Calculations on Co4Ag3In3Sn2 (R3m, No. 160) with r²SCAN (remark: not the ground state; doubtful: the cell isn't fully relaxed) yield a net magnetic moment of 4.23 μB/formula unit.
Calculations on Ba3CrO5 (I4/mcm) with PBE+U yield a net magnetic moment of 0.00 μB/formula unit.
With LDA+U, we obtain for CaNiO2 (P4/mmm, No. 123) a net magnetic moment of 0.00 μB/formula unit.
With r²SCAN+rVV10, we obtain for NaAgReCl6 (P-31c, No. 163) a net magnetic moment of 0.00 μB/formula unit.